DFT results

formula, space group, system, theory, remark, result
trigonal Ba₃Sc₂MoO₉, P-3m1, p-type transport, r2SCAN + SOC, -, Seebeck coefficient at 300 K (doping 1e+18 per cm³) 702 μV/K; Seebeck coefficient at 300 K (doping 1e+19 per cm³) 505 μV/K; Seebeck coefficient at 300 K (doping 1e+20 per cm³) 318 μV/K; Seebeck coefficient at 300 K (doping 1e+21 per cm³) 161 μV/K
Ba2In2O5, P4/mmm, electrons, HSE06 + SOC, -, Seebeck coefficient at 300 K (doping 1e+18 per cm³) -317 μV/K; Seebeck coefficient at 300 K (doping 1e+19 per cm³) -139 μV/K; Seebeck coefficient at 300 K (doping 1e+20 per cm³) -37 μV/K
orthorhombic CuInTeS, I2₁2₁2₁, p-type transport, r2SCAN + SOC, "The undoped crystal's own electrons and holes change the coefficient by 10 μV/K or more up to 10¹⁸ per cm³ at 300 K, up to 10¹⁹ at 600 K and up to 10²⁰ at 900 K, and the second set's often at heavier doping and lower temperature too. Those values, of which some even have their sign reversed, hang on the gap, and on giving electrons and holes the same relaxation time. r2SCAN usually makes a gap too narrow. HSE06 gives these bands a gap of 0.71 eV", Seebeck coefficient at 300 K (doping 1e+18 per cm³) 369 μV/K; Seebeck coefficient at 300 K (doping 1e+19 per cm³) 259 μV/K; Seebeck coefficient at 300 K (doping 1e+20 per cm³) 132 μV/K; Seebeck coefficient at 300 K (doping 1e+21 per cm³) 62 μV/K
orthorhombic SrCaZnAsP, Cmc2₁, p-type transport, HSE06 + SOC, -, Seebeck coefficient at 300 K (doping 1e+18 per cm³) 426 μV/K; Seebeck coefficient at 300 K (doping 1e+19 per cm³) 241 μV/K; Seebeck coefficient at 300 K (doping 1e+20 per cm³) 99 μV/K; Seebeck coefficient at 300 K (doping 1e+21 per cm³) 37 μV/K
orthorhombic BaCaZnP₂, Cmc2₁, electron transport, HSE06 + SOC, -, Seebeck coefficient at 300 K (doping 1e+18 per cm³) -392 μV/K; Seebeck coefficient at 300 K (doping 1e+19 per cm³) -203 μV/K; Seebeck coefficient at 300 K (doping 1e+20 per cm³) -65 μV/K
rock salt RbH, Fm-3m, electron transport, r2SCAN + SOC, -, Seebeck coefficient at 300 K (doping 1e+18 per cm³) -524 μV/K; Seebeck coefficient at 300 K (doping 1e+19 per cm³) -327 μV/K; Seebeck coefficient at 300 K (doping 1e+20 per cm³) -146 μV/K; Seebeck coefficient at 300 K (doping 1e+21 per cm³) -39 μV/K
monoclinic ordered Hg₀.₅Zn₀.₅S, Cm, p-type transport, r2SCAN + SOC, "The undoped crystal's own electrons and holes change the coefficient by 10 μV/K or more up to 10¹⁸ per cm³ at 900 K, and the second set's often at heavier doping and lower temperature too. Those values hang on the gap, and on giving electrons and holes the same relaxation time. r2SCAN usually makes a gap too narrow. HSE06 gives these bands a gap of 1.52 eV", Seebeck coefficient at 300 K (doping 1e+18 per cm³) 480 μV/K; Seebeck coefficient at 300 K (doping 1e+19 per cm³) 287 μV/K; Seebeck coefficient at 300 K (doping 1e+20 per cm³) 136 μV/K; Seebeck coefficient at 300 K (doping 1e+21 per cm³) 61 μV/K
triclinic ordered Hf₀.₈₇₅Zr₀.₁₂₅O₂, P-1, electron transport, HSE, -, Seebeck coefficient at 300 K (doping 1e+18 per cm³) -573 μV/K; Seebeck coefficient at 300 K (doping 1e+19 per cm³) -376 μV/K; Seebeck coefficient at 300 K (doping 1e+20 per cm³) -190 μV/K; Seebeck coefficient at 300 K (doping 1e+21 per cm³) -50 μV/K
orthorhombic PbAlO(BO₃), Pnma, electron transport, r2SCAN + SOC, -, Seebeck coefficient at 300 K (doping 1e+18 per cm³) -638 μV/K; Seebeck coefficient at 300 K (doping 1e+19 per cm³) -440 μV/K; Seebeck coefficient at 300 K (doping 1e+20 per cm³) -245 μV/K; Seebeck coefficient at 300 K (doping 1e+21 per cm³) -72 μV/K
monoclinic AgSCN, C2/c, p-type transport, r2SCAN + SOC, -, Seebeck coefficient at 300 K (doping 1e+18 per cm³) 576 μV/K; Seebeck coefficient at 300 K (doping 1e+19 per cm³) 378 μV/K; Seebeck coefficient at 300 K (doping 1e+20 per cm³) 188 μV/K; Seebeck coefficient at 300 K (doping 1e+21 per cm³) 53 μV/K
SbAsTe3, C2/m, holes, HSE06 + SOC, -, Seebeck coefficient at 300 K (doping 1e+18 per cm³) 361 μV/K; Seebeck coefficient at 300 K (doping 1e+19 per cm³) 190 μV/K; Seebeck coefficient at 300 K (doping 1e+20 per cm³) 79 μV/K; Seebeck coefficient at 300 K (doping 1e+21 per cm³) 57 μV/K
ilmenite-type ZnSiO₃, -, electron transport, r2SCAN + SOC, -, Seebeck coefficient at 300 K (doping 1e+18 per cm³) -364 μV/K; Seebeck coefficient at 300 K (doping 1e+19 per cm³) -178 μV/K; Seebeck coefficient at 300 K (doping 1e+20 per cm³) -52 μV/K